First-principles data

[r2SCAN+rVV10] barium tin sulfide Ba2SnS4 (P21/c): constant-volume heat capacity at 50 K = 65.8 J/(mol K), constant-volume heat capacity at 100 K = 114.1 J/(mol K), constant-volume heat capacity at 200 K = 151.2 J/(mol K), constant-volume heat capacity at 298 K = 163.1 J/(mol K), constant-volume heat capacity at 600 K = 171.5 J/(mol K), constant-volume heat capacity at 1000 K = 173.6 J/(mol K)
[r2SCAN meta-GGA] yttrium zirconium nitride Y5Zr3N8 (R-3m): convex hull distance ΔE_hull = 4 meV per atom, cohesive energy (E_coh) = 6.72 eV per atom, N(E_F) = 0.21 per eV per atom, unrenormalised electronic heat capacity coefficient = 8.2 mJ/(mol K²), calculated density = 6.39 g/cc
[PBEsol+DMFT] Cr-Ru-Fe-Al compound CrRuFeAl (F-43m): Sommerfeld constant = 21.016 mJ/(mol K²)
[r2SCAN meta-GGA] barium lanthanum tantalum oxide Ba2LaTaO6 (P21/c): constant-volume heat capacity at 50 K = 62 J/(mol K), constant-volume heat capacity at 100 K = 122 J/(mol K), constant-volume heat capacity at 200 K = 184 J/(mol K), constant-volume heat capacity at 298 K = 212 J/(mol K), constant-volume heat capacity at 600 K = 238 J/(mol K), constant-volume heat capacity at 1000 K = 245 J/(mol K)
[PET-OMAD-S (machine-learned potential)] C2SiTi (P3m1): lowest Γ-point phonon frequency excluding acoustic modes (imaginary reported as negative) = 193.2 cm^-1, linear CTE α_avg (300 K) = 2.404 ppm/°C, Grüneisen coefficient at a temperature of 300 K = 0.552, isobaric heat capacity at 300 K = 65.20 J/(mol K), entropy at 298.15 K = 52.60 J/(mol K)
[r2SCAN meta-GGA] Ca-Ir-Zn-In compound Ca2Ir2ZnIn3 (Cm): convex hull distance ΔE_hull = 39 meV per atom, cohesive energy (E_coh) = 3.88 eV per atom, N(E_F) = 0.46 per eV per atom, unrenormalised electronic heat capacity coefficient = 8.64 mJ/(mol K²), calculated density = 8.42 g/cc, formation enthalpy with spin-orbit coupling = -0.487 eV per atom
[r2SCAN meta-GGA] Ni2In3 with Zn on 1 of 8 Ni sites: volumetric change from elements to compound = -10.8 %, formation enthalpy ΔH_f = -0.186 eV/atom, energy above the convex hull of competing phases = 0.020 eV/atom
[r2SCAN meta-GGA] Cu3Al with 9/18 substitution of Cu atoms by Zn: volumetric change from elements to compound = -4.24 %, formation enthalpy ΔH_f = -0.133 eV/atom, energy above the convex hull of competing phases = 0.027 eV/atom
[r2SCAN meta-GGA] TiV6Al (Amm2): convex hull distance ΔE_hull = 11 meV per atom, cohesive energy (E_coh) = 4.67 eV per atom, N(E_F) = 0.73 per eV per atom, unrenormalised electronic heat capacity coefficient = 13.84 mJ/(mol K²), calculated density = 5.43 g/cc
[r2SCAN meta-GGA] Pt7Zn3 (C2/m): convex hull distance ΔE_hull = 7 meV per atom, cohesive energy (E_coh) = 4.83 eV per atom, N(E_F) = 0.62 per eV per atom, unrenormalised electronic heat capacity coefficient = 14.7 mJ/(mol K²), calculated density = 17.65 g/cc, formation enthalpy with spin-orbit coupling = -0.384 eV per atom
[r2SCAN meta-GGA] Hf-Ti-Ta-Nb compound HfTiTaNb (P4mm): convex hull distance ΔE_hull = 67 meV per atom, cohesive energy (E_coh) = 6.30 eV per atom, N(E_F) = 1.14 per eV per atom, unrenormalised electronic heat capacity coefficient = 10.72 mJ/(mol K²), calculated density = 10.91 g/cc, formation enthalpy with spin-orbit coupling = 0.054 eV per atom
[r2SCAN meta-GGA] La-Mg-In compound La2MgIn9 (P4/mmm): convex hull distance ΔE_hull = 18 meV per atom, cohesive energy (E_coh) = 3.01 eV per atom, N(E_F) = 0.48 per eV per atom, unrenormalised electronic heat capacity coefficient = 13.7 mJ/(mol K²), calculated density = 7.07 g/cc
[r2SCAN meta-GGA] BiInGa2S6 (C2/c): constant-volume heat capacity at 50 K = 75 J/(mol K), constant-volume heat capacity at 100 K = 143 J/(mol K), constant-volume heat capacity at 200 K = 207 J/(mol K), constant-volume heat capacity at 298 K = 228 J/(mol K), constant-volume heat capacity at 600 K = 244 J/(mol K), constant-volume heat capacity at 1000 K = 247 J/(mol K)
[r2SCAN meta-GGA] cobalt iron sulfide CoFeS4 (P2/m): convex hull distance ΔE_hull = 18 meV per atom, cohesive energy (E_coh) = 4.01 eV per atom, N(E_F) = 0.19 per eV per atom, unrenormalised electronic heat capacity coefficient = 2.70 mJ/(mol K²), calculated density = 4.83 g/cc
[r2SCAN+rVV10] La3CSb (Pm-3m): convex hull distance ΔE_hull = 58 meV per atom, cohesive energy (E_coh) = 5.36 eV per atom, N(E_F) = 0.71 per eV per atom, unrenormalised electronic heat capacity coefficient = 8.35 mJ/(mol K²), calculated density = 6.63 g/cc, formation enthalpy with spin-orbit coupling = -0.723 eV per atom
[r2SCAN meta-GGA] ZnPdPt2O6 (Cmmm): constant-volume heat capacity at 50 K = 28 J/(mol K), constant-volume heat capacity at 100 K = 73 J/(mol K), constant-volume heat capacity at 200 K = 139 J/(mol K), constant-volume heat capacity at 298 K = 181 J/(mol K), constant-volume heat capacity at 600 K = 228 J/(mol K), constant-volume heat capacity at 1000 K = 241 J/(mol K)
[r2SCAN meta-GGA] lithium praseodymium germanide Li4Pr3Ge4 (Immm): convex hull distance ΔE_hull = 0.0 meV per atom, N(E_F) = 0.24 per eV per atom, unrenormalised electronic heat capacity coefficient = 6.3 mJ/(mol K²), calculated density = 5.41 g/cc
[r2SCAN meta-GGA] disodium tin trioxide (Na2SnO3) (C2/c): constant-volume heat capacity at 50 K = 14.4 J/(mol K), constant-volume heat capacity at 100 K = 48.0 J/(mol K), constant-volume heat capacity at 200 K = 97.8 J/(mol K), constant-volume heat capacity at 298 K = 120.6 J/(mol K), constant-volume heat capacity at 600 K = 141.0 J/(mol K), constant-volume heat capacity at 1000 K = 146.4 J/(mol K)
[r2SCAN meta-GGA] Zr-Mo-Pt compound Zr4MoPt (F-43m): convex hull distance ΔE_hull = 21 meV per atom, cohesive energy (E_coh) = 6.11 eV per atom, N(E_F) = 0.71 per eV per atom, unrenormalised electronic heat capacity coefficient = 10.08 mJ/(mol K²), calculated density = 8.53 g/cc, formation enthalpy with spin-orbit coupling = -0.434 eV per atom
[r2SCAN meta-GGA] Ba2FN (R-3m): vibrational entropy S_vib at T = 50 K = 24.0 J/(mol K), vibrational entropy S_vib at T = 100 K = 64.0 J/(mol K), vibrational entropy S_vib at T = 200 K = 120.8 J/(mol K), vibrational entropy S_vib at T = 298 K = 157.6 J/(mol K), vibrational entropy S_vib at T = 600 K = 225.6 J/(mol K), vibrational entropy S_vib at T = 1000 K = 276.0 J/(mol K)
[r2SCAN meta-GGA] magnesium platinum antimonide MgPt9Sb2 (P4/mmm): convex hull distance ΔE_hull = 59 meV per atom, cohesive energy (E_coh) = 5.17 eV per atom, N(E_F) = 0.37 per eV per atom, unrenormalised electronic heat capacity coefficient = 10.6 mJ/(mol K²), calculated density = 17.36 g/cc, formation enthalpy with spin-orbit coupling = -0.306 eV per atom
[r2SCAN meta-GGA] Mg-Al compound Mg2Al3 (R-3m): convex hull distance ΔE_hull = 68 meV per atom, cohesive energy (E_coh) = 2.78 eV per atom, N(E_F) = 0.35 per eV per atom, unrenormalised electronic heat capacity coefficient = 4.10 mJ/(mol K²), calculated density = 2.34 g/cc [expt.: Mg2Al3 (β, Fd-3m): density = 2.2 g/cm³; Mg2Al3 (β', R3m): Sommerfeld coefficient = 6.6 mJ/(mol K²) (heat capacity)]
[r2SCAN meta-GGA] Ca2NNbO3 (Cmc21): vibrational entropy S_vib at T = 50 K = 5.6 J/(mol K), vibrational entropy S_vib at T = 100 K = 28.0 J/(mol K), vibrational entropy S_vib at T = 200 K = 84.0 J/(mol K), vibrational entropy S_vib at T = 298 K = 133.0 J/(mol K), vibrational entropy S_vib at T = 600 K = 238.7 J/(mol K), vibrational entropy S_vib at T = 1000 K = 324.1 J/(mol K)
[PBEsol+DMFT] Ir3Rh (P63/mmc), (0001) surface, 4.4 Å film: Sommerfeld constant = 20.584 mJ/(mol K²)
[r2SCAN meta-GGA] gadolinium orthosilicate (Gd2SiO5) (C2/c): vibrational entropy S_vib at T = 50 K = 13.6 J/(mol K), vibrational entropy S_vib at T = 100 K = 45.6 J/(mol K), vibrational entropy S_vib at T = 200 K = 108.8 J/(mol K), vibrational entropy S_vib at T = 298 K = 162.4 J/(mol K), vibrational entropy S_vib at T = 600 K = 277.6 J/(mol K), vibrational entropy S_vib at T = 1000 K = 373.6 J/(mol K)
[PBEsol+DMFT at 600 K] cubic monostrontium ruthenate (SrRuO3), double counting: following, bands: pbesol, kelvin: 600: magnetic-ion PDOS normalized to the total DOS at the poorer DMFT gap edge (0 when the gap is absent or determined by a wide band) = 0.00 %, electronic heat capacity coefficient by DMFT = 39.0 mJ/(mol K²) [expt.: SrRuO3 (Pnma): Sommerfeld coefficient = 33 mJ/(mol K²)]
[PBEsol+DMFT] HfTiAg (P4/mmm): Sommerfeld constant = 3.549 mJ/(mol K²)
[r2SCAN meta-GGA] Ti3Ni12Al (P4/mmm): convex hull distance ΔE_hull = 1 meV per atom, cohesive energy (E_coh) = 5.05 eV per atom, N(E_F) = 0.36 per eV per atom, unrenormalised electronic heat capacity coefficient = 13.4 mJ/(mol K²), calculated density = 8.06 g/cc
[r2SCAN meta-GGA] Dy-Cu-Ag compound DyCu4Ag (F-43m): convex hull distance ΔE_hull = 0.0 meV per atom, N(E_F) = 0.55 per eV per atom, unrenormalised electronic heat capacity coefficient = 7.80 mJ/(mol K²), calculated density = 9.87 g/cc
[r2SCAN+rVV10] barium lead chloride Ba3Pb2Cl10 (R-3m): vibrational entropy S_vib at T = 50 K = 108 J/(mol K), vibrational entropy S_vib at T = 100 K = 268 J/(mol K), vibrational entropy S_vib at T = 200 K = 492 J/(mol K), vibrational entropy S_vib at T = 298 K = 634 J/(mol K), vibrational entropy S_vib at T = 600 K = 892 J/(mol K), vibrational entropy S_vib at T = 1000 K = 1082 J/(mol K)
[PBEsol+DMFT] VSi7C8 (P3m1): Sommerfeld constant = 13.50 mJ/(mol K²)
[r2SCAN+U] InCrO3 (R-3): vibrational entropy S_vib at T = 50 K = 4.0 J/(mol K), vibrational entropy S_vib at T = 100 K = 17.0 J/(mol K), vibrational entropy S_vib at T = 200 K = 52.5 J/(mol K), vibrational entropy S_vib at T = 298 K = 85.5 J/(mol K), vibrational entropy S_vib at T = 600 K = 160.0 J/(mol K), vibrational entropy S_vib at T = 1000 K = 220.5 J/(mol K)